Calculated properties

MgRh5Zn6 in #71; r2SCAN meta-GGA; real part of the relative permittivity at 633 nm: -5.3; imaginary part of the dielectric function at 633 nm: 20
TiFe6Ge6 in #191; r2SCAN meta-GGA (remark: metallic, and in good metals electrons carry most of the heat); electronic thermal conductivity at 300 K from the Wiedemann–Franz law (PBEsol): 5.6 W m⁻¹ K⁻¹; B/G ratio: 1.59; longitudinal wave speed c_L: 5.82 km s⁻¹; transverse speed of sound: 3.41 km s⁻¹; average speed of sound: 3.78 km s⁻¹; Debye temperature: 472 K; minimum lattice thermal conductivity: 1.2 W m⁻¹ K⁻¹